formula  space group  theory  specific surface energy [J/m²]
AgInAl₄Se₈(021)  C2  r2SCAN  0.51